Simulation summary

hexagonal WN [P63/mmc], (10-10) facet, t_film = 7.3 Å by PBE → surface energy 1.09 J/m²
tetragonal BaIn2Al2 [I4/mmm] by phonons alone in r2SCAN, at 300 K → r2SCAN electron mean free path at 300 K 17.8 nm
GaSb with 10^19 zinc dopant atoms per cubic centimetre, synthesized at 650 °C with the anion share set to 0.5 by VASP (PBEsol) → log₁₀(p/cm⁻³) 19.53, acceptor transition level relative to the VBM 0.0105 eV, log10 of the compensating charge density in cm⁻³ 14.59, log10 of the solubility limit in cm⁻³ 20.66, supersaturation Δμ -0.719 eV
hexagonal La3ZrAs5 [P63/mcm] by r2SCAN → density ρ 6.71 g/cm^3, energy relative to competing phases 65 meV per atom, E_coh 5.02 eV atom⁻¹, density of states at the Fermi energy 0.25 per eV per atom